Aurivillius-phase barium bismuth tantalate [I4/mmm, no. 139]
functional: r²SCAN
remark: has imaginary modes; without LO-TO splitting
ω_max(Γ): 790 1/cm

Ga5NiLa [P4/mmm, no. 123]
functional: SevenNet-0 (machine-learned potential)
second-order elastic constant C44: 20.88 GPa
Poisson's ratio (Voigt–Reuss–Hill average): 0.348
polycrystalline longitudinal sound velocity: 4.024 km s⁻¹
shear sound speed (polycrystalline): 1.941 km s⁻¹
θD from the mean sound velocity: 243.4 K

Np2MnRb2S6 [C2/m, no. 12]
functional: r2SCAN+rVV10
average atomic basin volume of rubidium from Bader analysis: 28.3 Å³
average atomic basin volume of manganese from Bader analysis: 12.4 Å³
average atomic basin volume of neptunium from Bader analysis: 19.0 Å³
average atomic basin volume of sulfur from Bader analysis: 31.8 Å³

Fe2Zn11O14 [R3m, no. 160]
functional: r2SCAN+U
shear modulus of elasticity: 47 GPa
modulus of elasticity in tension: 128 GPa

germanium-antimony-tellurium glass (21 at.% Ge, 23 at.% Sb and 56 at.% Te)
functional: r2SCAN+rVV10
remark: a learned potential made the glass
ρ: 5.736 g/cc
modulus of elasticity in tension: 23.714 GPa
average CN: 2.810
bond length (mean): 2.825 angstrom
formation energy per atom: 0.030 eV/atom

Pd4Pt3In [C2/m]
functional: r²SCAN
number of 5p electrons per indium atom in filled states: 2.0
band center ε_5p − EF of occupied In states: -3.91 eV

Cd3HgTe4 [P-4m2, no. 115], Li(Hg)
functional: DD-RSH-CAM
remark: further charges may be stable
(+/−) charge transition level above the VBM: 0.13 eV
(+/−) charge transition level below the CBM: 1.31 eV

cubic perovskite potassium niobate, -0.5% [001] uniaxial strain
functional: HSE06
calculated minimum direct energy gap: 3.562 eV
optical transition energy (median): 7.308 eV
total energy per atom referenced to zero strain: 0.448 meV atom⁻¹
uniaxial tensile stress (negative in compression): -2.092 GPa

PtTa3N [Cmcm, no. 63]
functional: r²SCAN
small-sphere absorption in water over the 400–700 nm range: 12 μm²/μm³
small-sphere absorption in water over the 700–1350 nm range: 4.3 μm²/μm³

Ti4O5 [I4/m, no. 87]
functional: r2SCAN+U
u_rms,∥c(Ti, 298 K): 0.062 angstrom
r.m.s. amplitude of thermal vibration of Ti transverse to the c-axis at T = 298 K: 0.061 angstrom
u_rms,∥c(O, 298 K): 0.070 angstrom
r.m.s. amplitude of thermal vibration of O transverse to the c-axis at T = 298 K: 0.068 angstrom

ZrNbLa4O10 [Amm2, no. 38]
functional: r²SCAN
reflectivity R(λ = 589 nm): 9.630 %
index of refraction at 589 nm: 1.879
extinction coefficient at 589 nm: 0.167
index of refraction at 193 nm: 2.357
extinction coefficient at 193 nm: 1.035

La5B2N6 [C2/m, no. 12], V(N)[0], 4i site at (0.34, 0, 0.92), N-rich conditions
functional: r²SCAN
defect formation energy without geometry optimisation: 3.51 eV

interface of GaP with AlGaP (Al fraction 0.6875) on a (110) GaP substrate
functional: HSE06 + SOC
conduction band offset Ec(Al0.6875Ga0.3125P) − Ec(GaP): -0.417 eV
valence band offset Ev(GaP) − Ev(Al0.6875Ga0.3125P): 0.394 eV
calculated energy gap of GaP: 2.218 eV
calculated energy gap of Al0.6875Ga0.3125P: 2.195 eV

LaAg3P2S8 [C2/c]
functional: r2SCAN + SOC
spin splitting ΔEVB: 0.00 meV
valence-band spin-splitting constant: 0.00 eV Å
magnitude of the conduction-band spin splitting: 0.00 meV
spin-splitting parameter α of the conduction band: 0.00 eV Å

AuGe [Cmmm, no. 65]
functional: r2SCAN, from the Fermi surface
direction-averaged plasma frequency: 3.34 eV

MnV2O6 [C2/m]
functional: r2SCAN+U
magnetic moment on the manganese atom: 4.10 μ_B
magnetic moment on the vanadium atom: 0.13 μ_B

Sn4Sb2AsSe [Fmm2, no. 42]
functional: r2SCAN+rVV10
DOS(EF): 0.31 per eV per atom

RhNi3La2P4 [P-4m2, no. 115]
functional: r²SCAN
magnetization M: 0.12 μB/atom

Sr5SeS4 [C2/m, no. 12], V(S), on the 4i (0.4, 0, 0.1) site
functional: HSE06
remark: further charges may be stable
(2+/+) charge transition level above the VBM: 1.61 eV
(2+/+) charge transition level below the CBM: 1.69 eV
(+/0) charge transition level above the VBM: 2.74 eV
(+/0) charge transition level below the CBM: 0.55 eV

Hf3SnCGe3 [P3m1, no. 156]
functional: r²SCAN
lowest optical-branch frequency at the BZ center (negative for an imaginary mode): -25.70 1/cm

Pa2MnTl3S6 [C2/m, no. 12]
functional: r2SCAN+rVV10
average atomic basin volume of thallium from Bader analysis: 29.0 Å³
average atomic basin volume of manganese from Bader analysis: 12.0 Å³
average atomic basin volume of protactinium from Bader analysis: 20.3 Å³
average atomic basin volume of sulfur from Bader analysis: 26.6 Å³

Sc4NbGa3 [I4/mcm]
functional: r²SCAN
maximum local spin magnetic moment μ_spin within a sphere: 0.16 μ_B

HfMgY2O6 [P21/c, no. 14]
functional: r²SCAN
convex hull distance ΔE_hull: 37 meV atom⁻¹
cohesive energy: 6.99 eV/atom
mass density: 6.54 g/cc
ΔHf (incl. SOC): -3.657 eV/atom

MoZrTi2Se8 [P2/m, no. 10]
functional: mBEEF
remark: doubtful: it includes the strain energy of another functional's geometry
E_f: -0.96 eV/atom